crystal & space group & case & method & remark & result \\
\hline
Y$_3$As$_2$S & Immm & - & r2SCAN & - & a-axis plasma energy 4.2 eV; plasma frequency along the b axis 4.4 eV; ħω_p,c 4.3 eV \\
KCa$_4$(BO$_3$)$_3$ & Ama2 & Be$_{B}$ center, site 4b, x/a = 0.25, y/b = 0.33, z/c = 0.82 & r2SCAN with HSE06 band edges & - & no. of unpaired e⁻ (charge +1) 0.00; no. of unpaired e⁻ (charge 0) 1; no. of unpaired e⁻ (charge -1) 0.00 \\
CaYV$_2$O$_6$ & P2$_1$ & - & r2SCAN+U & - & splitting between the top valence band and the next same-spin band 0.06 eV \\
Ir2Pd2CoNi3Si4 & Fmm2 & +0.75% shear strain between [010] and [100] & r2SCAN+SOC & - & calculated E$_{gap}$ 0.00 eV \\
MgInAlTe4 & I-4 & - & r2SCAN and r2SCAN+rVV10 & - & largest component of the Pockels tensor 5.29 pm/V; maximum n³r 99.3 pm/V; max. EO figure of merit n³r/ε$_r$ (ε$_r$ parallel to the field) 10.3 pm/V \\
palladium(II) selenite & C2/m & hole-type charge carriers & HSE06 + SOC & - & maximum power factor divided by relaxation time at 300 K 11 ×10¹⁰ W/(m K² s); maximum power factor divided by relaxation time at 600 K 22 ×10¹⁰ W/(m K² s); maximum power factor divided by relaxation time at 900 K 32 ×10¹⁰ W/(m K² s) \\
CaNiO$_3$ & R$\bar{3}$c & - & r2SCAN & - & cell volume per atom 10.0 A^3/atom \\
Sr$_2$PdSn$_6$ & Amm2 & - & r2SCAN & - & bulk resistivity times mean free path along the axis where the product is largest 96.3 ×10⁻¹⁶ Ω m² \\
Na$_4$WO$_5$ & P$\bar{1}$ & - & r2SCAN+rVV10 & - & highest AO figure of merit for longitudinal acoustic waves 1.34 10⁻¹⁵ s³/kg; max. Brillouin FOM (n⁷p²/ρv) 72.0 10⁻⁹ m² s/kg; mean refractive index change per unit pressure 3.21 10⁻³ per GPa; maximum stress-optic constant C 4.02 per TPa \\
Mn$_3$Ni$_2$ & P4/mmm & - & r2SCAN & without LO-TO splitting & maximum zone-center phonon frequency (no LO-TO splitting) 271 cm^-1 \\
CuGaSeS & I212121 & - & AFQMC on cohesion (with the RPA's size correction) & - & AFQMC cohesive energy 3.741 eV/atom; correlation share of E$_{coh}$ 45 % \\
PrCuSe$_2$ & P2$_1$/c & - & r2SCAN shifted to the HSE06 gap & - & refractive index at 589 nm in a direction 24° from the a axis 3.23; refractive index n for 589 nm light polarised at 17° to the c axis 3.46; refractive index n$_b$ at 589 nm 3.57 \\
ZnMnF$_4$ & Pnc2 & - & r2SCAN+U & - & average electron effective mass 0.50 m0 \\
C12H12CuN4O4 & C2/c & - & r2SCAN+rVV10 & - & second-order elastic constant C$_{46}$ -5.9 GPa \\
Bi$_2$Ge$_3$O$_9$ & P6$_3$/m & Sn$_{Bi}$ center & HSE06 & - & transition level ε(0/+) measured from the VBM 1.92 eV; transition level ε(0/+) measured down from the CBM 2.61 eV; transition level ε(−/0) measured from the VBM 2.21 eV; transition level ε(−/0) measured down from the CBM 2.32 eV \\
InSn$_2$Te$_3$ & Immm & - & r2SCAN+rVV10 & - & calculated electronic band gap E$_g$ with SOC included 0.00 eV \\
LiZnSBr & P3m1 & - & r2SCAN & - & mass density 3.521 g/cc; mean nearest-neighbour distance 2.381 Å; lattice parameter a 3.885 Å; c-axis length 6.648 Å; mean bond length between the Zn site and its 4 nearest neighbours 2.390 Å \\
Ta$_2$Ru & P$\bar{3}$m1 & - & r2SCAN & - & mass density 15.71 g/cc; mean nearest-neighbour distance 2.735 Å; lattice parameter a 4.522 Å; c-axis length 5.526 Å; mean bond length between the Ta site and its 8 nearest neighbours 2.768 Å \\
Cu$_2$ZnGeTeS$_3$ & Cm & - & r2SCAN & - & formation enthalpy -0.44 eV/atom \\
ordered HfSe$_{0.5}$S$_{1.5}$ & P$\bar{3}$m1 & - & r2SCAN+rVV10 & - & K/μ 1.42; longitudinal sound velocity v$_L$ 3.37 km s⁻¹; v$_t$ 2.03 km s⁻¹; average acoustic velocity 2.25 km s⁻¹; T$_D$ 235 K; minimum phonon thermal conductivity 0.51 W m-1 K-1 \\
Cs$_5$Nb$_2$S$_4$Br$_9$ & Immm & - & r2SCAN+rVV10 & - & K/μ 2.17; longitudinal sound velocity v$_L$ 2.47 km s⁻¹; v$_t$ 1.32 km s⁻¹; average acoustic velocity 1.48 km s⁻¹; T$_D$ 136 K; minimum phonon thermal conductivity 0.27 W m-1 K-1 \\
BaMnRuAs$_2$ & I$\bar{4}$m2 & - & r2SCAN & - & net magnetic moment μ 0.52 μ_B/atom \\
Rb$_2$LiInBr$_2$Cl$_4$ & P$\bar{1}$ & - & PBEsol & - & lowest ω$_{opt}$(Γ) (< 0 if imaginary) 17.36 cm^-1; average high-frequency dielectric constant 3.026; zero-frequency electronic refractive index (directional average) 1.740 \\
MgPb$_2$Se$_3$ & P$\bar{3}$m1 & - & B3LYP & - & calculated E$_{gap}$ 1.36 eV \\